V$_{4}$AuGaC$_{2}$ in P$\bar{6}$m2 was studied in PBEsol + spin-orbit coupling, where its plasma frequency equals 3.3 eV, its root mean square electron velocity on the Fermi surface equals 0.34 ×10⁶ m/s, its spin-summed density of states at the Fermi energy equals 0.44 per eV per atom, its electron-phonon interaction constant λ$_{el}$-ph equals 0.21, its transport electron-phonon coupling constant equals 0.22 and its energy below which phonons contribute 50% of the transport coupling constant λ$_{tr}$ equals 32 meV.